Ti2GaSc3O10 (P2_1) by r²SCAN+U => total spin moment per formula unit 0.00 μB
neodymium tritelluride (Cmcm) by HSE06+D3(BJ) (remark: other calculations of this phase find no net moment) => magnetic moment 3.01 μB per formula unit
Hg2Ge2Sb3P (C2) by r²SCAN+rVV10 => magnetic moment 0.00 μB per formula unit
CeKO2 (R-3m) by r²SCAN+U => net moment 0.00 μB/formula unit
tritin tetroxide (P2_1/c) by r²SCAN+rVV10 => magnetic moment 0.00 μB per formula unit
Cr3Cu2SbSe8 (R-3m) by r²SCAN => net moment per formula unit 8.42 μB
AlNa3P2 (Ibam) by HSE06 => net moment 0.00 μB/formula unit
strontium yttrium niobate (P2_1/c) by HSE06 => magnetic moment per formula unit 0.00 μB
ZnBa2Cl6 (P-3) by r²SCAN+rVV10 => total magnetic moment 0.00 μB/formula unit
Ti3Tl4F13 (C2) by r²SCAN+U => net moment 3.0 μB/formula unit
Sc2Si2N4Se (P2_1/c) by r²SCAN+rVV10 => magnetic moment 0.00 μB per formula unit
Na2PtP2 (Cmcm) by GGA-PBE => total spin moment 0.00 μB per formula unit
Ni2PtMn9 (P4/mmm) by GGA-PBEsol (remark: not the ground state) => magnetic moment 2.42 μB/formula unit
Zr2CsTe6 (Immm) by r²SCAN+rVV10 => net magnetic moment per formula unit 0.00 μB
InNi9Ti2 (P4/mmm) by r²SCAN => magnetic moment per formula unit 0.5 μB
iron digermanide (I4/mcm) by HISS (remark: other calculations of this phase find no net moment) => total spin moment 2.17 μB/formula unit
V3O4 (Fd-3m) by rev-vdW-DF2 (remark: other calculations of this phase find no net moment) => magnetic moment 4.16 μB per formula unit
GaMn2 (Fmmm) by HSE06 (remark: another spin order may be lower) => magnetic moment per formula unit 7.77 μB
Zn4Ir7As6 (Im-3m) by r²SCAN => total spin moment 0.00 μB per formula unit
NaLuO2 (R-3m) by HSE06 => magnetic moment 0.00 μB per formula unit
ZrHf4Te2S8 (P3m1) by r²SCAN => net moment 0.00 μB per formula unit
Ru2SrBaO6 (Amm2) by GGA-PBE (remark: doubtful; another spin order may be lower) => total spin moment 0.99 μB/formula unit
layered perovskite VSr2O4 by LDA (remark: other calculations of this phase find no net moment) => total spin moment per formula unit 0.79 μB
hexagonal lanthana (P-3m1) by r²SCAN => net magnetic moment 0.00 μB per formula unit
InFe3 (Pm-3m) by r²SCAN => total spin moment 7.68 μB/formula unit
Ir2LaAs2 (P4/nmm) by r²SCAN => net moment 0.00 μB per formula unit
K4NbAlAs4 (I222) by r²SCAN+rVV10 => magnetic moment 0.00 μB per formula unit
Ti7O9N2 (C2/m) by r²SCAN => total spin moment 0.00 μB per formula unit
Nb2LaBaO3N3 (P1) by HSE06 => net magnetic moment 0.00 μB per formula unit
PdFe2B2 (P4/mbm) by r²SCAN (remark: another spin order may be lower) => net moment per formula unit 5.05 μB
BaPtTe2 (P4/mbm) by r²SCAN => net moment 0.00 μB/formula unit
δ-ammonium bromide by rev-vdW-DF2 => net magnetic moment per formula unit 0.00 μB